monoclinic In1 Ir1 O4 (P21/c) | mBEEF | volume of the conventional unit cell 141.2 Å³ | number of formula units Z 2
trigonal Ba3 Ir1 Ni1 O9 Ru1 (P-3m1) | DFT-r2SCAN | volume of the conventional unit cell 405.0 Å³ | number of atoms in the cell 30 | volume per atom 13.50 Å³
monoclinic Al3 As5 Be1 Si1 (P2) | DFT-HSE06 | volume of the conventional unit cell (Z = 8) 1706 Å³ | volume per atom 21.32 Å³
SrZrAs2 (P63/mmc) | SevenNet-0 (machine-learned potential) | volume of the conventional unit cell 202.4 Å³ | number of formula units Z 2
orthorhombic Al1 Ba4 Si3 (Amm2) | DFT-r2SCAN | volume of the conventional unit cell 533.0 Å³ | number of formula units Z 2
Mo2C (Pbcn) | HISS | volume of the conventional unit cell 144.3 Å³ | number of formula units Z 4
KNS3 (R3m) | DFT-PBEsol | volume of the conventional unit cell (hexagonal axes, Z = 3) 337.8 Å³ | volume per atom 22.52 Å³
Mg3Pd3As4 (P-43m) | DFT-PBEsol | volume of the conventional unit cell 208.5 Å³ | number of formula units Z 1
triclinic sodium manganese dioxide (NaMnO2) (P-1) | PET-OMat-S (machine-learned potential) | volume of the conventional unit cell 45.36 Å³ | number of atoms in the cell 4
orthorhombic Bi1 Ca1 Pd6 (Amm2) | DFT-PBEsol | volume of the conventional unit cell (Z = 6) 798.2 Å³
cubic O6 Sn1 Sr2 Ti1 (Fm-3m) | DFT-PBEsol | volume of the conventional unit cell (Z = 4) 506.1 Å³ | volume per atom 12.65 Å³
rhombohedral Ba2 Ce1 O6 Pb1 (R-3) | DFT-HSE06 | volume of the conventional unit cell (hexagonal axes) 486.6 Å³ | number of formula units Z 3
tetragonal Co1 Mn1 Si4 (P4/mmm) | DFT-HSE06 | volume of the conventional unit cell (Z = 1) 75.06 Å³ | volume per atom 12.51 Å³
tetragonal B1 Mg2 (P42/mnm) | PET-MAD-S 1.6 (machine-learned potential) | volume of the conventional unit cell 107.2 Å³ | number of atoms in the cell 6
monoclinic ordered Hg0.25Zn0.75S (Cm) | DFT-PBE | volume of the conventional unit cell 354.8 Å³ | number of atoms in the cell 16 | volume per atom 22.17 Å³
monoclinic lutetium(III) telluride (Lu2Te3) (P21/m) | vdW-DF2 | volume of the conventional unit cell (10 atoms) 368.2 Å³
monoclinic Pa1 S6 Sc2 Tl3 (C2/m) | r2SCAN+rVV10 | volume of the conventional unit cell 596.4 Å³ | number of atoms in the cell 24 | volume per atom 24.85 Å³
tetragonal Au1 Ni1 Sn1 (I4/mmm) | DFT-r2SCAN | volume of the conventional unit cell (12 atoms) 207.2 Å³
rhombohedral Hg2 Mg3 S1 Se4 (R3m) | DFT-PBEsol | volume of the conventional unit cell (hexagonal axes) 796.3 Å³ | number of formula units Z 3 | volume per atom 26.54 Å³
tetragonal Cu1 V1 (P4/mmm) | DFT-r2SCAN | volume of the conventional unit cell 24.69 Å³ | number of atoms in the cell 2 | volume per atom 12.35 Å³
monticellite (CaMgSiO4) (Pnma) | PBE0 | volume of the conventional unit cell 341.0 Å³ | number of atoms in the cell 28
rhombohedral Al1 O6 Sb2 Sc1 (R3m) | DFT-PBEsol | volume of the conventional unit cell (hexagonal axes, 30 atoms) 384.4 Å³
tetragonal N2 Ti1 Zr1 (P4/mmm) | DFT-r2SCAN | volume of the conventional unit cell 43.69 Å³ | number of formula units Z 1
monoclinic Bi4 La1 Mg4 Na1 (P2/m) | PET-OMat-S+D3(BJ) (machine-learned potential) | volume of the conventional unit cell 297.7 Å³ | number of atoms in the cell 10
rhombohedral Cu1 S6 Sc1 Ti2 (R-3) | r2SCAN+rVV10 | volume of the conventional unit cell (hexagonal axes, 30 atoms) 553.8 Å³
fcc praseodymium (Fm-3m) | DFT-r2SCAN | volume of the conventional unit cell (4 atoms) 146.2 Å³
cubic potassium hexaboride (KB6) (Pm-3m) | DFT-r2SCAN | volume of the conventional unit cell (Z = 1) 74.55 Å³
Os2O2Br3Cl (C2) | rev-vdW-DF2 | volume of the conventional unit cell (16 atoms) 326.7 Å³
tetragonal B1 In1 Sb2 (P-4m2) | DFT-PBEsol | volume of the conventional unit cell (4 atoms) 101.6 Å³
rhombohedral Al3 B1 Ga1 N5 (R3m) | PET-OMAD-S (machine-learned potential) | volume of the conventional unit cell (hexagonal axes, Z = 3) 292.9 Å³
rhombohedral nickel orthotellurate (Ni3TeO6) (R3) | r2SCAN+D4 | volume of the conventional unit cell (hexagonal axes, 30 atoms) 307.8 Å³
rhombohedral Ir3 Y4 (R-3m) | DFT-r2SCAN | volume of the conventional unit cell (hexagonal axes, 21 atoms) 471.2 Å³